DFT results

Q: What does DFT (r2SCAN) give for MoMnIrSi (F4̄3m, No. 216)?
A: The perceptual lightness L* is 80, the redness (a*) is -5, the colour coordinate b* is 3 and the metric chroma C*_ab is 6.

Q: What does DFT (r2SCAN) give for Hf₃TaRu₂ (P4/mmm, No. 123)?
A: The perceptual lightness L* is 78, the redness (a*) is 0.00, the colour coordinate b* is 7 and the metric chroma C*_ab is 7.

Q: What does DFT (r2SCAN) give for CaCo₂SiP (I4mm, No. 107)?
A: The perceptual lightness L* is 69, the colour coordinate b* is 3 and the metric chroma C*_ab is 4.

Q: What does DFT (r2SCAN) give for Ni₇Ir (Fm3̄m, No. 225)?
A: The perceptual lightness L* is 87, the redness (a*) is 0.00, the colour coordinate b* is -2 and the metric chroma C*_ab is 2.

Task: estimate the DFT (r2SCAN) result for Y₆Ni₂Al (Immm, No. 71).
Answer: perceptual lightness L* 78, redness (a*) 2, colour coordinate b* 3 and metric chroma C*_ab 4

Q: What does DFT (r2SCAN) give for BaRhCuSb₂ (P4/nmm, No. 129)?
A: The perceptual lightness L* is 71, the redness (a*) is 6, the colour coordinate b* is -2 and the metric chroma C*_ab is 6.

Task: estimate the r²SCAN+rVV10 result for HfZr3Bi4 (Pmmn).
Answer: perceptual lightness L* 77, redness (a*) -1, colour coordinate b* 1 and metric chroma C*_ab 1

Task: estimate the r²SCAN+U result for AgCu₃Mn₄O₁₂ (Im3̄, No. 204).
Answer: perceptual lightness L* 63, redness (a*) -2, colour coordinate b* -4 and metric chroma C*_ab 5

Q: What does DFT (r2SCAN) give for Zr₃Rh (P4/mmm, No. 123)?
A: The perceptual lightness L* is 83, the redness (a*) is -1, the colour coordinate b* is 8 and the metric chroma C*_ab is 8.

Task: estimate the DFT (r2SCAN) result for La₃Zn₈Al₃ (Immm, No. 71).
Answer: perceptual lightness L* 83, redness (a*) -1, colour coordinate b* 1 and metric chroma C*_ab 2

Q: What does DFT (r2SCAN) give for La₄CoSnBi (Cmcm, No. 63)?
A: The perceptual lightness L* is 73, the redness (a*) is -1, the colour coordinate b* is 4 and the metric chroma C*_ab is 4.

Task: estimate the DFT (r2SCAN) result for ZrZn₂Al₅ (I4/mmm, No. 139).
Answer: perceptual lightness L* 83, redness (a*) 6, colour coordinate b* -2 and metric chroma C*_ab 6

Task: estimate the DFT (r2SCAN) result for Pd8Zn2Al (C2/m).
Answer: perceptual lightness L* 82, redness (a*) 1, colour coordinate b* 4 and metric chroma C*_ab 4

Q: What does DFT (r2SCAN) give for ordered Mg₁.₅Zn₄.₅Cu (Immm, No. 71)?
A: The perceptual lightness L* is 88, the redness (a*) is 3, the colour coordinate b* is -3 and the metric chroma C*_ab is 4.

Q: What does DFT (r2SCAN) give for Sr₃Pt₂P₃ (Cmcm, No. 63)?
A: The perceptual lightness L* is 66, the redness (a*) is -2, the colour coordinate b* is 0.00 and the metric chroma C*_ab is 2.

Task: estimate the DFT (r2SCAN) result for Ba₃Ni₇B₂ (R3̄m, No. 166).
Answer: perceptual lightness L* 77, redness (a*) 0.00, colour coordinate b* 1 and metric chroma C*_ab 1

Q: What does DFT (r2SCAN) give for Cu₂AuAlS₄ (I4̄2m, No. 121)?
A: The perceptual lightness L* is 28, the redness (a*) is 23, the colour coordinate b* is -14 and the metric chroma C*_ab is 27.

Q: What does DFT (r2SCAN) give for Mg₈Zn₂Sn (C2/m, No. 12)?
A: The perceptual lightness L* is 91, the redness (a*) is -1, the colour coordinate b* is -1 and the metric chroma C*_ab is 2.

Q: What does DFT (r2SCAN) give for Sr2Au2Ge (C2/m)?
A: The perceptual lightness L* is 77, the redness (a*) is -1, the colour coordinate b* is 7 and the metric chroma C*_ab is 7.

Q: What does DFT (r2SCAN) give for Sc₆PtSe₂ (P6̄2m, No. 189)?
A: The perceptual lightness L* is 77, the redness (a*) is 1, the colour coordinate b* is 16 and the metric chroma C*_ab is 16.